Computed values

orthorhombic Ag2Au4Al [Cmmm] was studied in DFT (r2SCAN), where its energy above hull equals 83 meV/atom, its cohesive energy equals 3.39 eV/atom, its states at Fermi level equals 0.24 per eV per atom, its unenhanced Sommerfeld coefficient equals 3.99 mJ/(mol K²), its density equals 14.08 g/cm³ and its formation energy with spin-orbit coupling equals -0.105 eV/atom.

Within r²SCAN+rVV10, orthorhombic MgInBi [Pnma] is found to have an energy above hull of 59 meV/atom, a cohesive energy of 2.46 eV/atom, a states at Fermi level of 0.19 per eV per atom, an unenhanced Sommerfeld coefficient of 1.32 mJ/(mol K²), a density of 6.87 g/cm³ and a formation energy with spin-orbit coupling of -0.098 eV/atom.

rhombohedral CaLaY2 [R3m] was studied in DFT (r2SCAN), where its energy above hull equals 57 meV/atom, its cohesive energy equals 3.51 eV/atom, its states at Fermi level equals 1.02 per eV per atom, its unenhanced Sommerfeld coefficient equals 9.56 mJ/(mol K²) and its density equals 4.02 g/cm³.

orthorhombic Sr2Pt3Al9 [Cmcm] was studied in DFT (r2SCAN), where its energy above hull equals 9 meV/atom, its cohesive energy equals 4.59 eV/atom, its states at Fermi level equals 0.16 per eV per atom, its unenhanced Sommerfeld coefficient equals 5.3 mJ/(mol K²), its density equals 6.74 g/cm³ and its formation energy with spin-orbit coupling equals -0.802 eV/atom.

rhombohedral Li4Cu3MnO8 [R-3m] was studied in r²SCAN+U, where its energy above hull equals 52 meV/atom, its states at Fermi level equals 0.26 per eV per atom, its unenhanced Sommerfeld coefficient equals 9.9 mJ/(mol K²) and its density equals 4.83 g/cm³.

NpTe3 [Cmcm] was studied in r²SCAN+rVV10, where its energy above hull equals 0.0 meV/atom, its cohesive energy equals 4.07 eV/atom, its states at Fermi level equals 0.28 per eV per atom, its unenhanced Sommerfeld coefficient equals 2.64 mJ/(mol K²), its density equals 8.34 g/cm³ and its formation energy with spin-orbit coupling equals -0.908 eV/atom.

Within DFT (r2SCAN), tetragonal LaPt2Zn9 [I41/amd] is found to have an energy above hull of 0.0 meV/atom, a cohesive energy of 2.87 eV/atom, a states at Fermi level of 0.46 per eV per atom, an unenhanced Sommerfeld coefficient of 13.0 mJ/(mol K²), a density of 9.63 g/cm³ and a formation energy with spin-orbit coupling of -0.483 eV/atom.

cubic Cd6RhO8 [Fm-3m] was studied in DFT (r2SCAN), where its energy above hull equals 30 meV/atom, its cohesive energy equals 3.47 eV/atom, its states at Fermi level equals 0.22 per eV per atom, its unenhanced Sommerfeld coefficient equals 7.8 mJ/(mol K²) and its density equals 7.45 g/cm³.

Zr4CrBi2 [I4/mcm] was studied in DFT (r2SCAN), where its energy above hull equals 7 meV/atom, its cohesive energy equals 4.75 eV/atom, its states at Fermi level equals 0.18 per eV per atom, its unenhanced Sommerfeld coefficient equals 2.94 mJ/(mol K²), its density equals 8.14 g/cm³ and its formation energy with spin-orbit coupling equals -0.327 eV/atom.

Within DFT (r2SCAN), monoclinic Sr2Ag2Al3 [C2/m] is found to have an energy above hull of 44 meV/atom, a cohesive energy of 3.13 eV/atom, a states at Fermi level of 0.42 per eV per atom, an unenhanced Sommerfeld coefficient of 7.00 mJ/(mol K²) and a density of 4.65 g/cm³.

tetragonal WPt9Cu2 [P4/mmm] was studied in DFT (r2SCAN), where its energy above hull equals 40 meV/atom, its cohesive energy equals 5.76 eV/atom, its states at Fermi level equals 0.94 per eV per atom, its unenhanced Sommerfeld coefficient equals 26.6 mJ/(mol K²), its density equals 19.45 g/cm³ and its formation energy with spin-orbit coupling equals -0.172 eV/atom.

Within DFT (r2SCAN), cubic Y6Mg23Sb [Fm-3m] is found to have an energy above hull of 0.0 meV/atom, a cohesive energy of 2.40 eV/atom, a states at Fermi level of 0.62 per eV per atom, an unenhanced Sommerfeld coefficient of 43.8 mJ/(mol K²), a density of 2.73 g/cm³ and a formation energy with spin-orbit coupling of -0.176 eV/atom.